r²SCAN predicts that Ho3Mg3CuAu2 (P-62m) has a volume of the conventional unit cell (Z = 1) of 195.6 Å³.
r2SCAN+U gives Tl4Cr8O25 (P1) a volume of the conventional unit cell of 592.4 Å³ and a number of formula units Z of 1.
r2SCAN+U+rVV10 gives monoclinic RbTl2MoBr8 (rubidium thallium molybdenum bromide) (P2/m, no. 10) a volume of the conventional unit cell (12 atoms) of 393.2 Å³.
MACE-MPA-0 (machine-learned potential) gives monoclinic Zr-Sc-Fe-Co compound Zr3Sc5Fe2Co6 (C2, no. 5) a volume of the conventional unit cell of 499.0 Å³ and a number of formula units Z of 2.
GGA-PBEsol predicts that Ni3Te4 (R-3m) has a volume of the conventional unit cell (hexagonal axes, Z = 3) of 411.1 Å³.
PET-MAD-S 1.6 (machine-learned potential) predicts that orthorhombic BaAg2SiO3Se (Cmm2, no. 35) has a volume of the conventional unit cell (32 atoms) of 570.6 Å³.
GGA-PBEsol predicts that trigonal ordered Mg0.25Hg0.75O (P3m1, no. 156) has a volume of the conventional unit cell (8 atoms) of 126.0 Å³.
r2SCAN+rVV10 gives tetragonal La3Cu4P4O2 (I4/mmm, no. 139) a volume of the conventional unit cell of 433.4 Å³ and a number of formula units Z of 2.
r²SCAN predicts that monoclinic Li2Ga2Se3Te (C2, no. 5) has a volume of the conventional unit cell of 398.4 Å³ and a number of formula units Z of 2.
rVV10 gives MgO (magnesium oxide) a volume of the conventional unit cell (Z = 4) of 76.88 Å³.
r2SCAN+rVV10 gives monoclinic Cs8BaNi5Te10 (cesium barium nickel telluride) (Cm, no. 8) a volume of the conventional unit cell of 1715 Å³, a number of atoms in the cell of 48 and a volume per atom of 35.73 Å³.
r²SCAN predicts that MgCu3Zn3 (P63/m) has a volume of the conventional unit cell of 186.3 Å³ and a number of formula units Z of 2.
GGA-PBEsol gives monoclinic FeCoB2 (iron cobalt boride) (P21/m, no. 11) a volume of the conventional unit cell (8 atoms) of 61.01 Å³.
r2SCAN+rVV10 gives RbNaLiBi (R3m) a volume of the conventional unit cell (hexagonal axes, Z = 3) of 440.5 Å³ and a volume per atom of 36.71 Å³.
r2SCAN+SOC predicts that tetragonal V-Cu compound V3Cu2 (I4/mmm, no. 139) has a volume of the conventional unit cell (Z = 2) of 125.4 Å³.
r²SCAN predicts that rhombohedral ordered Ga1.5Al0.5O3 (R3, no. 146) has a volume of the conventional unit cell (hexagonal axes) of 280.2 Å³ and a number of atoms in the cell of 30.
r2SCAN+U gives tetragonal SrLaFeO4 (strontium lanthanum iron oxide) (I4mm, no. 107) a volume of the conventional unit cell (14 atoms) of 190.4 Å³.
GGA-PBEsol gives rhombohedral AuSn4Sb (gold tin antimonide) (R-3m, no. 166) a volume of the conventional unit cell (hexagonal axes) of 493.1 Å³ and a number of formula units Z of 3.
PET-OMat-S (machine-learned potential) predicts that tetrataenite (NiFe) has a volume of the conventional unit cell of 22.39 Å³ and a number of atoms in the cell of 2.
rMS-RPBEl predicts that tetragonal W (I4/mmm, no. 139) has a volume of the conventional unit cell of 32.30 Å³, a number of atoms in the cell of 2 and a volume per atom of 16.15 Å³.
HSE predicts that tetragonal Ag4WO5 (silver tungsten oxide) (P4212, no. 90) has a volume of the conventional unit cell of 311.6 Å³, a number of atoms in the cell of 20 and a volume per atom of 15.58 Å³.
SevenNet-0 (machine-learned potential) gives orthorhombic Mo3Fe3Ge2 (molybdenum iron germanide) (Pmmm, no. 47) (remark: doubtful: it relaxed to a cell whose proportions differ from the given one's by over 8%) a volume of the conventional unit cell of 110.8 Å³ and a number of atoms in the cell of 8.
r²SCAN gives monoclinic Mg4NF5 (C2/m, no. 12) a volume of the conventional unit cell (Z = 2) of 224.2 Å³.
GGA-PBEsol gives dhcp Al a volume of the conventional unit cell of 64.95 Å³ and a number of atoms in the cell of 4.